Computed values

DFT-r2SCAN gives hexagonal Fe₃VSc₂ (space group P6₃/mmc, no. 194) a shear modulus of 55.7 GPa, a Young's modulus of 141 GPa, a Poisson ratio of 0.26, a density of 5.59 g/cm³, a hydrostatic bulk modulus of 97.6 GPa and a universal anisotropy index of 0.35.
r2SCAN+rVV10 predicts that monoclinic PtNiS₄ (space group C2/m, no. 12) has a shear modulus of 31.3 GPa, a Young's modulus of 77.2 GPa, a Poisson ratio of 0.23, a density of 6.12 g/cm³, a hydrostatic bulk modulus of 19.6 GPa and a universal anisotropy index of 9.2.
r2SCAN+rVV10 gives monoclinic NbMnS₅ (space group P2₁/m, no. 11) a shear modulus of 25.1 GPa, a Young's modulus of 60.6 GPa, a Poisson ratio of 0.21, a density of 3.81 g/cm³, a hydrostatic bulk modulus of 29.6 GPa and a universal anisotropy index of 2.4.
DFT-r2SCAN predicts that tetragonal SnIrRhTi (space group I4̄m2, no. 119) has a shear modulus of 92.8 GPa, a Young's modulus of 244 GPa, a Poisson ratio of 0.32, a density of 12.3 g/cm³, a hydrostatic bulk modulus of 220 GPa and a universal anisotropy index of 0.56.
DFT-r2SCAN gives orthorhombic IrNiLu (space group Imma, no. 74) a shear modulus of 73 GPa and a Young's modulus of 195 GPa.
DFT-r2SCAN gives tetragonal Ga₂PdIrSr (space group P4/nmm, no. 129) a shear modulus of 21.2 GPa, a Young's modulus of 59.7 GPa, a Poisson ratio of 0.41, a density of 9.00 g/cm³, a hydrostatic bulk modulus of 106 GPa and a universal anisotropy index of 2.2.
DFT-r2SCAN predicts that Hf2ON2 (space group P1) has a shear modulus of 109 GPa, a Young's modulus of 281 GPa, a Poisson ratio of 0.29, a density of 10.5 g/cm³, a hydrostatic bulk modulus of 225 GPa and a universal anisotropy index of 0.03.
DFT-r2SCAN predicts that Hf2Ni2Pd (space group P4/mbm) has a shear modulus of 63.3 GPa, a Young's modulus of 169 GPa, a Poisson ratio of 0.34, a density of 12.4 g/cm³, a hydrostatic bulk modulus of 173 GPa and a universal anisotropy index of 0.20.
DFT-r2SCAN predicts that tetragonal AlIn₅Ca (space group P4/mmm, no. 123) has a shear modulus of 15.7 GPa, a Young's modulus of 42.1 GPa, a Poisson ratio of 0.34, a density of 5.94 g/cm³, a hydrostatic bulk modulus of 44.5 GPa and a universal anisotropy index of 0.16.
DFT-r2SCAN gives orthorhombic CaSr₁₂Ba₅ (space group Cmmm, no. 65) a shear modulus of 6.5 GPa, a Young's modulus of 16.3 GPa, a Poisson ratio of 0.26, a density of 2.80 g/cm³, a hydrostatic bulk modulus of 11.2 GPa and a universal anisotropy index of 3.1.
r2SCAN+U gives monoclinic Ti₄Gd₃SbO₁₄ (space group P2₁, no. 4) a shear modulus of 81 GPa and a Young's modulus of 207 GPa.
As measured, CaSi2B2O8 (danburite, Pnma) has a shear modulus of 64.2 GPa (single crystal, 298 K, isotropic aggregate value). DFT-r2SCAN gives trigonal CaSi₂B₂O₈ (space group P3̄, no. 147) a shear modulus of 69 GPa and a Young's modulus of 175 GPa.